r2SCAN predicts that AlB2-type B2Ti (uniaxial strain ε = +2.4% along [11-20]) has a lattice parameter a of 3.040 Å, a unit-cell edge length c of 3.207 Å, a ρ_calc of 4.440 g/cm³, an avg. NN distance rNN of 1.954 Å, a shortest Ti nearest-neighbour distance of 2.368 Å and a d_max from Ti to its first coordination shell of 2.394 Å. When unstrained B2Ti (AlB2 type, P6/mmm) is measured, a = 3.03, c = 3.23 Å. When unstrained B2Ti (hexagonal, P6/mmm) is measured, the density is 4.52 g/cm³ (theoretical density).

HSE06 + SOC predicts that the Zn0.875Cd0.125Te/ZnTe heterojunction, (001) orientation, at the in-plane lattice constant of GaSb has a conduction band discontinuity ΔEc (positive if higher in ZnTe) of 0.107 eV, a valence band discontinuity ΔEv (positive if higher in Zn0.875Cd0.125Te) of 0.011 eV, a calculated energy gap of Zn0.875Cd0.125Te of 1.841 eV and a calculated energy gap of ZnTe of 1.959 eV.

r2SCAN+rVV10 shifted to the HSE06 gap predicts that Cl6LiRb2Rh [P-3m1] has a direct absorption onset at α = 1 μm⁻¹ of 3.57 eV, a calculated absorption threshold measured from the band-gap energy of 0.24 eV, a direct absorption onset at α = 10 μm⁻¹ of 4.73 eV, a direct absorption coefficient at 589 nm of 0.00 per μm and an ideal solar cell efficiency for a 0.5 μm thick absorber with direct absorption only of 1.1 %.

r2SCAN+rVV10 predicts that K2PbTe4Zr [P2/m] has a conduction-band effective mass along b of 0.22 m_0, an effective mass of electrons in the [101] direction of 1.4 m_0 and an electron effective mass at 5° from [10−1] of 25 m_0.

r2SCAN gives GaRh4Y4 [C2/m] a mean atomic volume of 21 A^3/atom.

HSE06 gives C10H4O2S2 [P21/c] a calculated minimum direct band gap of 2.70 eV and a calculated E_gap with SO coupling of 2.46 eV.

r2SCAN+rVV10 predicts that Br8LiNpSn2 [P2/m] has an E_above_hull of 69 meV per atom, a cohesive energy Ec of 3.40 eV atom⁻¹ and a ρ_calc of 4.74 g/cm³.

r2SCAN predicts that petedunnite (CaO6Si2Zn) [C2/c] has a magnitude of CQ(Zn) of 3.88 MHz, a highest Zn NQR frequency of 1.06 MHz, a principal component of the electric field gradient at the silicon site of -4.47 ×10²¹ V/m² and an EFG asymmetry (Si) of 0.51.

r2SCAN predicts that Al11InMg17 [Cm] has a mean atomic volume of 20 A^3/atom.

r2SCAN+rVV10 gives Ca4LaTe5 [I4/mmm] a mean Bader atomic volume of calcium of 14.9 Å³, a mean Bader atomic volume of lanthanum of 24.2 Å³ and a mean Bader atomic volume of tellurium of 47.9 Å³.

r2SCAN predicts that PtRh4SnZn2 [P4/mmm] has a real part of the dielectric function at 633 nm of -4.7 and an ε″(633 nm) of 29.

r2SCAN predicts that AgSbYb [Pnma] has a G-modulus of 26.9 GPa, a Young modulus of 70.4 GPa, a Poisson's ratio (μ) of 0.31, a ρ_calc of 9.17 g/cm³, a bulk modulus of elasticity of 60.4 GPa and a universal anisotropy index (5G_V/GR + KV/KR − 6) of 0.21.

r2SCAN+U predicts that B2MgMnO5 [P-1] has a root mean square displacement (RMSD) of Mg along the crystallographic a axis at 298 K of 0.078 Å, a u_rms(Mg) along b at 298 K of 0.074 Å, a u_rms,∥c(Mg, 298 K) of 0.073 Å, a root mean square displacement (RMSD) of Mn along the crystallographic a axis at 298 K of 0.085 Å, a u_rms(Mn) along b at 298 K of 0.084 Å and a u_rms,∥c(Mn, 298 K) of 0.077 Å.

r2SCAN gives Y4Zn2InAl [R-3m] an elastic stiffness C11 of 132 GPa, an elastic stiffness C12 of 37.5 GPa, an elastic stiffness C13 of 26.9 GPa, an elastic stiffness C33 of 141 GPa, an elastic stiffness C44 of 35.0 GPa and an elastic stiffness C14 of -17.2 GPa.

r2SCAN+rVV10 predicts that Ga2GeO5 [Pnnm] has a net magnetization of 0.0 Bohr magnetons per atom.

r2SCAN+DMFT at 600 K with a fixed double counting, paramagnetic predicts that C3GaTi6 [P21/m] has a paramagnetic DMFT band gap of 0.0 eV, a DMFT mass enhancement of 1.13, a DMFT-calculated electronic heat capacity coefficient per f.u. of 15.4 mJ/(mol K²), a highest DMFT-calculated instantaneous local moment along the quantization axis of 1.57 μ_B and a maximum persistent local magnetic moment along one axis in the paramagnetic state (DMFT) of 0.10 μ_B.

GW (G0W0 from r2SCAN) gives HgZn3S4 [P-43m] a calculated electronic band gap of 2.6 eV.

HISS gives FeAsTe [P21/c] (-3% uniaxial strain along [010], other dimensions held) a lowest Γ-point phonon frequency excluding acoustic modes (imaginary reported as negative) of 112.7 cm-1.

r2SCAN+rVV10 predicts that Se4Sn2Zr [Pbam] (at a temperature of 300 K) has a frequency at which the normalised accumulated lattice thermal conductivity for 100 nm crystallites reaches 50% of 48 cm-1 and a frequency at which the normalised accumulated lattice thermal conductivity for 100 nm crystallites reaches 90% of 133 cm-1.

r2SCAN + SOC gives p-type carriers in Ca2CrN3 [P-1] (remark: The undoped crystal's own electrons and holes change the coefficient by 10 μV/K or more up to 10¹⁹ per cm³ at 900 K, and the second set's often at heavier doping and lower temperature too. Those values, of which some even have their sign reversed, hang on the gap, and on giving electrons and holes the same relaxation time. r2SCAN usually makes a gap too narrow. HSE06 gives these bands a gap of 2.04 eV) a maximum PF/τ at 300 K of 13 ×10¹⁰ W/(m K² s), a maximum PF/τ at 600 K of 16 ×10¹⁰ W/(m K² s) and a maximum PF/τ at 900 K of 14 ×10¹⁰ W/(m K² s).

r2SCAN with HSE06 band edges gives the Mg_Nd defect in Ba2NdO6Sb [R-3] (remark: further charges may be stable) a no-phonon line energy for electron trapping by the defect in charge state 0 of 4.76 eV, a Franck–Condon relaxation energy on electron trapping by the 0 charge state of 1.17 eV, an average phonon energy for electron capture in charge state 0 of 49 meV, a Huang–Rhys factor (lower bound) for electron capture in the 0 charge state of 23.8, a configuration-coordinate crossing-point barrier for electron capture by the 0 charge state of 2.77 eV and a peak photon energy emitted if electron capture by the 0 charge state is radiative of 3.59 eV.

r2SCAN+rVV10 predicts that Gd2O4Sn [P21/m] has a net magnetization of 0.0 Bohr magnetons per atom.

r2SCAN+U predicts that Rb3CePu2O9 [Cm] has a net magnetization of 0.0 Bohr magnetons per atom.

r2SCAN + SOC predicts that Bi2O4Pd [P4/ncc] (remark: The undoped crystal's own electrons and holes change the coefficient by 10 μV/K or more up to 10¹⁹ per cm³ at 300 K, up to 10²⁰ at 600 K and up to 10²⁰ at 900 K, and the second set's often at heavier doping and lower temperature too. Those values hang on the gap, and on giving electrons and holes the same relaxation time. r2SCAN usually makes a gap too narrow. HSE06 gives these bands a gap of 1.43 eV) has a Sa (undoped, 300 K) of -462 μV K⁻¹, a Sa (undoped, 600 K) of -305 μV K⁻¹, a Sa (undoped, 900 K) of -263 μV K⁻¹, an undoped thermopower at 300 K with ∇T along c of 359 μV K⁻¹, an undoped thermopower at 600 K with ∇T along c of 244 μV K⁻¹ and an undoped thermopower at 900 K with ∇T along c of 196 μV K⁻¹.